Si–C glass (42 at.% Si and 58 at.% C, ρ = 2.608 g/cm³)
functional: r2SCAN+rVV10
remark: a learned potential made the glass; this method failed its lab check; its conductivities tend to be low
Allen–Feldman (AF) thermal conductivity at room temperature: 1.22 W m-1 K-1
coefficient of thermal diffusivity at room temperature: 0.608 mm²/s

trigonal indium gallium aluminum arsenide (InGa2Al3As6) (P3m1)
functional: HISS
computed bandgap energy: 1.7 eV

rhombohedral B6CaO18SnSr6 (R-3), at T = 300 K
functional: r2SCAN
Λ_median of heat-carrying phonons: 19 nm
thermal-conductivity-weighted median phonon group velocity: 2.8 km/s
median heat-carrier lifetime: 4.9 ps

tetragonal Ba-Sr-Ca compound BaSr2Ca2 (P4/mbm)
functional: r2SCAN
per-atom electron population of the occupied Ba(5p) states: 6.0
mean energy of the filled barium 5p states measured from the Fermi level: -14.82 eV

cubic Ba3SiO5 (tribarium silicate) (P-43m), CB electrons
functional: r2SCAN+SOC
S at carrier concentration 1e+18 cm⁻³ and T = 300 K: -386 μV K⁻¹
S at carrier concentration 1e+19 cm⁻³ and T = 300 K: -197 μV K⁻¹
S at carrier concentration 1e+20 cm⁻³ and T = 300 K: -60 μV K⁻¹

orthorhombic palladium silicide (PdSi3) (Cmc21)
functional: r2SCAN
net magnetic moment μ: 0.0 Bohr magnetons per atom

NdYbS3 (Cmcm), (100) surface, ending in NdYbS3 over NdYbS3
functional: r2SCAN
WF: 5.0 eV

orthorhombic Cd3HgSTe3 (Amm2)
functional: r2SCAN
lowest optical-branch frequency at the BZ center (negative for an imaginary mode): 13.86 cm^-1

cubic lithium antimonide
functional: diffusion Monte Carlo on cohesion (with LDA's fixed nodes)
DMC cohesive energy: 2.57 eV atom⁻¹

La2MgPd4Ga3 (P-4m2)
functional: r2SCAN
imaginary part of the interband dielectric function at 3 eV: 7.0
imaginary part of the interband dielectric function at 5 eV: 5.8

orthorhombic scandium tantalum oxide (Sc3TaO7) (C2221)
functional: SevenNet-l3i5 (machine-learned potential)
formation energy per atom: -3.3 eV atom⁻¹

SmMoO4Br (P-1)
functional: r2SCAN
stiffness matrix element C11: 117 GPa
stiffness matrix element C12: 27.7 GPa
stiffness matrix element C13: 47.0 GPa
stiffness matrix element C22: 137 GPa
stiffness matrix element C23: 24.2 GPa
stiffness matrix element C33: 116 GPa